MgMn2(BO3)2 (space group R-3) | r²SCAN+U | rms displacement of Mg along c at 298 K 0.073 angstrom | 298 K rms displacement ⟨u_⊥c²⟩^(1/2) of magnesium atoms 0.076 angstrom | rms displacement of Mn along c at 298 K 0.094 angstrom | 298 K rms displacement ⟨u_⊥c²⟩^(1/2) of manganese atoms 0.080 angstrom | rms displacement of B along c at 298 K 0.082 angstrom | 298 K rms displacement ⟨u_⊥c²⟩^(1/2) of boron atoms 0.069 angstrom
As2BiIn4N (space group R3m, #160) | DFT-r2SCAN | mean atomic volume 27.1 Å3/atom
Ga4HgP4Se (space group R3m, #160), point defect Si(P) | a hydrogen-like model (on r²SCAN's band mass) (remark: a hydrogen-like estimate) | acceptor level above the VBM 0.05 eV | energy separation between the deepest defect level and the nearest band edge 0.05 eV
MnNbTe5 (space group Cmcm, #63) | r²SCAN+rVV10 | DOS(E_F) (with SOC) 0.24 per eV per atom
ordered Mg0.5Cd0.5Se (space group P3m1, #156), point defect H(i) | r²SCAN+rVV10 with HSE06 band edges | transition level (+/-) above E_v 1.60 eV | transition level (+/-) below E_c 0.76 eV
Fe3Hf2Mn (space group P6_3/mmc, #194) | r²SCAN + SOC | m_orb(Fe) for M ∥ c 0.043 μB
In2O6TlY (space group R3, #146) | DFT-HSE06 | calculated band gap 2.60 eV
MnAsO4 (space group P21/c) | r²SCAN+U | bulk modulus B 74 GPa
CuF2Ni (space group R-3m, #166) | r²SCAN+U+rVV10 | bulk modulus B 33 GPa
TiFe2Ni (space group P4/mmm) | DFT-r2SCAN | magnetic polarization J 0.91 T | spin polarization at the Fermi level -91 %
AuPd8Sc2 (space group C2/m, #12) | DFT-r2SCAN | E_f -0.58 eV/atom
Cu3Mn4O12 (space group Immm, #71) | r²SCAN+U | worst-axis ρ_0λ 174 ×10⁻¹⁶ Ω m² | spin polarization of the current 60 %